Calculated properties

ordered Hf₀.₅Zr₀.₅O₂ [P4̄m2, tetragonal] was studied in optB86b-vdW, where its conventional cell volume (6 atoms) equals 66.83 Å³.
Cs₂LiGaCl₆ [P3̄m1, trigonal] was studied in PET-OMat-S (machine-learned potential), where its conventional cell volume equals 294.3 Å³ and its number of formula units Z equals 1.
Zr₂PdIn [P4/mmm, tetragonal] was studied in rev-vdW-DF2, where its conventional cell volume (Z = 1) equals 80.08 Å³.
Within r2SCAN+U+rVV10, BiNi₃O₆ [Pc, monoclinic] is found to have a conventional cell volume (Z = 2) of 206.4 Å³.
iron platinum (FePt) [Pm3̄m, cubic] was studied in PBEsol (remark: not the ground state), where its conventional cell volume (Z = 1) equals 27.53 Å³.
Mg₃HgRhNi [C2, monoclinic] was studied in PBEsol, where its conventional cell volume equals 210.9 Å³ and its number of atoms in the cell equals 12.
Within PBE, PbBeSiO4 [Cc] is found to have a conventional cell volume of 357.3 Å³ and a number of atoms in the cell of 28.
LaHCl₂ [R3m, rhombohedral] was studied in optB88-vdW, where its conventional cell volume (hexagonal axes) equals 270.7 Å³ and its number of atoms in the cell equals 12.
Within PBE, In₂GaAlN₄ [P3m1, trigonal] is found to have a conventional cell volume of 108.7 Å³, a number of formula units Z of 1 and a volume per atom of 13.58 Å³.
FeCoNiGe [F4̄3m, cubic] was studied in r2SCAN, where its conventional cell volume equals 187.0 Å³, its number of formula units Z equals 4 and its volume per atom equals 11.69 Å³.
CoMoN₂ [P6̄m2, hexagonal] was studied in r2SCAN, where its conventional cell volume (Z = 1) equals 38.56 Å³.
SrTl [Pm-3m] was studied in SevenNet-l3i5 (machine-learned potential), where its conventional cell volume (2 atoms) equals 69.62 Å³.
ordered In₀.₅Ga₀.₅Se₀.₅Te₀.₅ [R3m, rhombohedral] was studied in PET-OMat-S+D3(BJ) (machine-learned potential), where its conventional cell volume (hexagonal axes, 12 atoms) equals 353.3 Å³ and its volume per atom equals 29.44 Å³.
FeNi₅Pt₈In₂ [Fmmm, orthorhombic] was studied in r2SCAN, where its conventional cell volume (64 atoms) equals 913.8 Å³ and its volume per atom equals 14.28 Å³.
Within r2SCAN+rVV10, ZrS₄ [Cmmm, orthorhombic] is found to have a conventional cell volume (Z = 2) of 198.2 Å³.
Within PET-OMAD-S (machine-learned potential), Pb₂HfSnO₆ [P4/mmm, tetragonal] is found to have a conventional cell volume of 137.0 Å³, a number of atoms in the cell of 10 and a volume per atom of 13.70 Å³.